First-principles data

Crystal; Symmetry; System; Theory; Remark; Result
film of NbAs2(10-1) on TaAs2(10-1), coincidence cell 2; -; -; r2SCAN+rVV10; -; "work of separation 2.69 J/m²; shortest distance across 2.67 Å; contact potential 0.0480 eV"
Ti5Pd; Cmmm; +3% uniaxial strain along [100]; r2SCAN; -; "density of states within about 0.2 eV of the Fermi level 1.348 states/eV per atom; energy relative to the unstrained cell 4.450 meV/atom; uniaxial stress, positive in tension 2.263 GPa"
CuFeGa4O8; P-1; (001) surface; r2SCAN+U; -; surface energy 1.0 J/m2
Cd2ZnSe3; Imm2; -; r2SCAN+rVV10; -; "mean linear thermal expansion at 300 K 4.9 ppm/K; mean linear thermal expansion from 300 to 1000 K 5.3 ppm/K; fully quasi harmonic thermal expansion at 300 K 5.1 ppm/K; mean Gruneisen parameter at 300 K 0.56; thermal pressure at 300 K 0.84 MPa/K; zero point swelling 0.33 % of volume"
PbSb2Te4; R-3m; -; r2SCAN+rVV10; -; bulk modulus 33 GPa
Cs2SnO2; P-1; on the lattice of Cs2PbO2; r2SCAN; -; "mean distance to the nearest neighbour 2.417 Å; mean distance from the Sn site to its 3 nearest neighbours 2.085 Å"
Li2BaBe4O6; P4/ncc; -; r2SCAN; -; "hole mass (in the ab plane) 5.3 m_e; hole mass (along c) 1.9 m_e"
I41/amd Sn(100) on P63/mmc RhTe(10-10); -; -; r2SCAN+rVV10; -; "work of separation 1.15 J/m²; shortest distance across 2.72 Å; contact potential -0.631 eV"
NbIrGa5; P4/mmm; at 5 GPa; PBEsol; -; calculated band gap 0.0 eV
La2FePtO6; P-1; -; r2SCAN+U shifted to the HSE06 gap; -; "calculated onset above band gap 0.09 eV; onset of direct absorption at 10 per μm 2.56 eV; direct absorption at 589 nm 0.00 per μm; efficiency of an ideal solar cell 0.5 μm thick by direct absorption 17.2 %"
Ru2Ni; Pnma; on the lattice of Co2Ni; r2SCAN; -; density of states within about 0.4 eV of the Fermi level 0.897 states/eV per atom
Al2Si2S3O3; P1; -; PBEsol; doubtful; mean electron mass 0.55 m_e
KLuBeTe3; Cmcm; -; r2SCAN+rVV10; -; "electrons per atom (filled shells, K 3p) 6.0; band centre from the valence band top (filled shells, K 3p) -14.16 eV; electrons per atom (filled shells, Lu 5d) 1.9; electrons per atom (filled shells, Lu 4f) 14; band centre from the valence band top (filled shells, Lu 4f) -5.05 eV; electrons per atom (filled shells, Te 5s) 1.7"
CrNbSe4S; P21/m; -; r2SCAN+rVV10; -; elastic constant (C46) -10.3 GPa
Hf2Cu7; C2/m; -; r2SCAN; -; "plasma frequency 3.69 eV; rms Fermi velocity 3.56 ×10⁵ m/s; resistivity times mean free path 14.2 ×10⁻¹⁶ Ω m²; lowest plasma frequency 3.18 eV; highest plasma frequency 4.17 eV; resistivity times mean free path along best axis 11.1 ×10⁻¹⁶ Ω m²"
Ga2Al2As3Sb; Cmm2; -; HISS; -; volume 24 Å³/atom
AgCNS; C2/c; -; PBEsol; -; static permittivity 13
rock-salt YS; Fm-3m; -; r2SCAN; -; "resistivity rise at 300 K 0.36 % per K; resistivity at 77 K 4.3 μΩ cm; resistivity of 8nm wire along best of three axes at 300 K 33 μΩ cm; current weighted mean free path at 300 K 4.3 nm; Drude lifetime at 300 K 4.3 fs; electronic thermal conductivity by Wiedemann Franz at 300 K 30 W/(m K)"
Mn2RuAl; F-43m; -; r2SCAN; -; "interband ε2 (0.5 eV) 27; interband ε2 (0.75 eV) 25; interband ε2 (1 eV) 22; interband ε2 (1.25 eV) 20; interband ε2 (1.5 eV) 23; interband ε2 (2 eV) 25"
CuCoSnSe4; Imma; -; PBEsol; -; volume 20 Å³/atom
InB4P4Sb; R3m; -; r2SCAN; -; density of states within about 0.2 eV of the Fermi level 0.151 states/eV per atom
ordered Hf0.75Zr0.25O2; P1; native Zr interstitial (Zr_i); r2SCAN with HSE06 band edges; further charges may be stable; "transition level below conduction band (+4/+3) 2.31 eV; transition level above valence band (+3/+2) 3.63 eV; transition level below conduction band (+3/+2) 2.15 eV; transition level above valence band (+2/+1) 3.70 eV; transition level below conduction band (+2/+1) 2.08 eV"
La2PtCu3As4; P-4m2; -; r2SCAN; -; "band centre from the Fermi level (filled shells, Cu 3d) -3.51 eV; electrons per atom (filled shells, As 4s) 1.6; band centre from the Fermi level (filled shells, As 4s) -11.55 eV; electrons per atom (filled shells, As 4p) 3.8; band centre from the Fermi level (filled shells, As 4p) -3.92 eV"
CoIr2; Cmcm; -; r2SCAN; -; sizes of spin moments (with spin-orbit coupling, Co) 1.90 μB